Calculated properties

NiO₆ReSr (space group C2, no. 5) was studied in r2SCAN+U, where its number of electrons in occupied 3d states per Ni atom equals 8.0, its Ni 3d-band center vs. VBM (occupied states) equals -3.19 eV, its number of electrons in occupied 5d states per Re atom equals 3.8, its Re 5d-band center vs. VBM (occupied states) equals -5.31 eV, its number of electrons in occupied 2p states per O atom equals 4.9 and its O 2p-band center vs. VBM (occupied states) equals -2.80 eV.
Within r²SCAN, Ba$_{2}$Pd$_{12}$As$_{7}$ (space group P$\bar{3}$) is found to have a number of electrons in occupied 5p states per Ba atom of 6.0, a barium 5p band centre (filled states only, Fermi level at zero) of -13.21 eV, a number of electrons in occupied 4d states per Pd atom of 9.3, a palladium 4d band centre (filled states only, Fermi level at zero) of -3.18 eV, a number of electrons in occupied 4s states per As atom of 1.7 and an arsenic 4s band centre (filled states only, Fermi level at zero) of -11.56 eV.
MoMn$_{2}$PtN (space group P4/mmm) was studied in r²SCAN, where its number of electrons in occupied 2p states per N atom equals 4.2 and its nitrogen 2p band centre (filled states only, Fermi level at zero) equals -6.42 eV.
Within r2SCAN+rVV10, C$_{10}$H$_{13}$O$_{11}$Pr (space group P$\bar{1}$) is found to have a number of electrons in occupied 5d states per Pr atom of 1.1, a Pr 5d-band center vs. VBM (occupied states) of -3.79 eV, a number of electrons in occupied 1s states per H atom of 0.5, a H 1s-band center vs. VBM (occupied states) of -6.41 eV, a number of electrons in occupied 2p states per C atom of 2.5 and a C 2p-band center vs. VBM (occupied states) of -5.15 eV.